MoSi2-type Al₂Fe, without spin polarization by r²SCAN → atomic volume 12 Å³ per atom